Simulation summary

Calculations on MgPrSb2Te6 in R3, #146 with r2SCAN+rVV10 (remark: 4f moments left out) yield a magnetic moment of 0.00 μB/atom.

With PBEsol, we obtain for InAlP2 in P-4m2 a shear modulus (Hill average) of 38.11 GPa, a Young's modulus (Hill average) of 98.06 GPa, an elastic constant C11 of 136.5 GPa, an elastic constant C12 of 35.33 GPa and an elastic constant C13 of 59.53 GPa.

With r²SCAN, we obtain for CdLiCsF4 in P4/mmm, #123 an electron effective mass of 0.58 m_e.

With r2SCAN+rVV10, we obtain for MgCaCsCl5 in C2/c, #15 a formation energy of -2.45 eV/atom.

With GW (G0W0@PBE), we obtain for NbTaCs2O6 in Fm-3m, #225 a calculated smallest direct gap of 2.337 eV.

Calculations on Cd2PdLi in Fm-3m, #225 with PBEsol yield a formation energy of -0.41 eV/atom.

With r2SCAN+rVV10, we obtain for stannite Cu2MnSnSe4 in I-42m a magnetic moment of 0.00 μB/atom.

Calculations on MgK2Cl4 in I4/mmm, #139 with r2SCAN+rVV10 yield a formation energy of -2.28 eV/atom.